Simulation summary

We ran DFT-PBEsol on CaCuGa (space group Pnma, no. 62) and found that its volume of the unit cell (Z = 4) is 226.1 Å³.
We ran hybrid DFT (HSE06) on AgAu2CuSc2 (space group I4/mmm, no. 139) and found that its unit cell volume (24 atoms) is 425.2 Å³.
We ran HSE12s+SOC on Cu3Ag6In2 (space group C2/m) and found that its cell volume (Z = 2) is 375.4 Å³.
We ran HSEsol on TaAgAl (space group Imma) and found that its cell volume V is 191.3 Å³ and its number of formula units Z is 4.